First-principles data

Crystal & Symmetry & Theory & Result \\
\hline
IrPt & I4$_1$/amd & MS-B86bl & cell volume V 115.2 Å³; number of formula units Z 4 \\
W$_3$Rh$_5$ & Amm2 & r2SCAN & cell volume V (Z = 2) 229.6 Å³; volume per atom 14.35 Å³ \\
Sr$_2$Si & Pnma & SevenNet-l3i5 (machine-learned potential) & cell volume V (Z = 4) 405.9 Å³ \\
CaNi2Ge2 & I4/mmm & r²SCAN+rVV10 & cell volume V 161.6 Å³; number of formula units Z 2 \\
GeSi$_9$ & Cm & PBEsol & cell volume V 406.0 Å³; number of atoms in the cell 20 \\
InGaScP3 & P63mc & r2SCAN & cell volume V (12 atoms) 289.3 Å³ \\
LaNiGeSi$_2$ & I4mm & r2SCAN & cell volume V (Z = 2) 175.8 Å³ \\
Hf$_2$ZrSiO$_8$ & Pmm2 & MACE-MPA-0 (machine-learned potential) & cell volume V (12 atoms) 131.9 Å³; volume per atom 10.99 Å³ \\
CaLaYZn & I4/mmm & HSE06 & cell volume V (16 atoms) 523.4 Å³; volume per atom 32.71 Å³ \\
Ca2GeS4 & Ama2 & r2SCAN & cell volume V (Z = 4) 651.3 Å³; volume per atom 23.26 Å³ \\
Nb$_2$Co$_5$NiAl$_4$ & I4/mmm & HSE06 & cell volume V (Z = 2) 288.9 Å³ \\
CsRbFe$_2$O$_4$ & P2$_1$ & r²SCAN+U & cell volume V 284.8 Å³; number of formula units Z 2 \\
LaOs$_2$Ga$_2$C & P4/mmm & r2SCAN & cell volume V (6 atoms) 96.99 Å³ \\
Pb31SnSe32 & Pm-3m & r²SCAN+rVV10 & cell volume V (64 atoms) 1854 Å³ \\
Ni & - & PBE & cell volume V 43.49 Å³; number of atoms in the cell 4; volume per atom 10.87 Å³ \\
Mo$_3$Cr$_3$Sn$_2$ & R32 & PBE & cell volume V (hexagonal axes, Z = 3) 373.0 Å³ \\
Al2GeI2 & I-4m2 & r²SCAN+rVV10 & cell volume V 315.8 Å³; number of atoms in the cell 10 \\
NaPd3O4 & Pm-3n & r2SCAN & cell volume V (Z = 2) 181.9 Å³; volume per atom 11.37 Å³ \\
Nb2N & I41/amd & r2SCAN & cell volume V 159.6 Å³; number of atoms in the cell 12 \\
Hg3SSe2 & Cc & r2SCAN & cell volume V (24 atoms) 683.1 Å³ \\
Ti$_3$CoSi$_8$ & Pm-3m & SevenNet-l3i5 (machine-learned potential) & cell volume V 197.3 Å³; number of formula units Z 1 \\
Co3NiGeSi3 & R3 & PBEsol & cell volume V (hexagonal axes, 24 atoms) 264.1 Å³ \\
Cs$_3$Li$_3$P$_2$ & R-3m & LDA & cell volume V (hexagonal axes) 697.2 Å³; number of atoms in the cell 24 \\
LuYCo8C8 & P-4m2 & PBE & cell volume V 163.8 Å³; number of formula units Z 1; volume per atom 9.100 Å³ \\